DFT results

1. Ba2Zn2SnGe [P-6m2]: DFT (r2SCAN) volume of the conventional unit cell 178.4 Å³, number of formula units Z 1, volume per atom 29.73 Å³
2. Sr5Cr5Si6 [Cm]: DFT-PBEsol volume of the conventional unit cell (32 atoms) 760.2 Å³
3. Ca3Pd4As4 [Pmmm]: DFT (r2SCAN) volume of the conventional unit cell 220.6 Å³, number of atoms in the cell 11, volume per atom 20.05 Å³
4. Pb3HfZrRuO9 [P3m1]: MACE-MPA-0 (machine-learned potential) volume of the conventional unit cell (Z = 1) 212.9 Å³
5. cooperite (PtS): DFT (LDA) volume of the conventional unit cell 71.80 Å³, number of formula units Z 2
6. CuZrF6 [C2/m]: DFT (r2SCAN) volume of the conventional unit cell 253.6 Å³, number of atoms in the cell 16
7. hR24-WB3 [R-3m]: BLYP volume of the conventional unit cell (hexagonal axes) 228.8 Å³, number of formula units Z 6, volume per atom 9.534 Å³
8. MgHfH3 [Cmcm]: PET-OMAD-S (machine-learned potential) volume of the conventional unit cell 198.8 Å³, number of formula units Z 4
9. TlIrTeO6 [Imma]: DFT (r2SCAN) volume of the conventional unit cell 512.6 Å³, number of formula units Z 4
10. Y10Ta4O25 [Pm]: r²SCAN+rVV10 volume of the conventional unit cell (Z = 2) 1008 Å³
11. SiP2 [Pnnm]: DFT (r2SCAN) volume of the conventional unit cell 96.30 Å³, number of formula units Z 2
12. Mn2Fe4Co [C2]: DFT (r2SCAN) volume of the conventional unit cell 176.2 Å³, number of atoms in the cell 14